DFT results

Compound	Symmetry	lab value	Method	Spin moment of Ni [μB]	Spin moment of Fe [μB]
inverse spinel NiFe$_{2}$O$_{4}$	Imma	NiFe2O4 (inverse spinel, Fd-3m): ordered moment 2.22 μB (for Ni, neutron diffraction), ordered moment 4.86 μB (for Fe, tetrahedral A site, neutron diffraction)	HSE06 hybrid DFT	1.67	4.00